| Formula | Space group | Method | Result |
|---|---|---|---|
| BiScO$_3$ | R3c, #161 | r²SCANh | cell volume V (hexagonal axes, 30 atoms) 413.4 Å³; volume per atom 13.78 Å³ |
| PbSb2O6-type SrSb$_2$O$_6$ | P$\bar{3}$1m, #162 | r²SCAN+rVV10 | cell volume V 129.2 Å³; number of formula units Z 1; volume per atom 14.35 Å³ |
| Mg$_3$Zn$_3$S$_2$Te$_4$ | Cm, #8 | vdW-DF2 | cell volume V (24 atoms) 716.8 Å³ |
| ScTiCo$_2$ | P4/mmm, #123 | PET-OMat-S (machine-learned potential) | cell volume V (Z = 1) 56.96 Å³ |
| LiMnO2 | I41/a | r²SCAN+U | cell volume V 294.1 Å³; number of formula units Z 8; volume per atom 9.190 Å³ |
| ZnO | F-43m | rigid-ion Morse (force field) | cell volume V (Z = 4) 93.24 Å³; volume per atom 11.66 Å³ |
| CsRb$_3$Pb$_4$Br$_{12}$ | Im$\bar{3}$m, #229 | PET-OMAD-S (machine-learned potential) | cell volume V 1614 Å³; number of atoms in the cell 40 |
| ordered Sn$_{0.5}$Ge$_{0.5}$Te | Cmcm, #63 | r²SCAN+rVV10 | cell volume V 473.6 Å³; number of atoms in the cell 16; volume per atom 29.60 Å³ |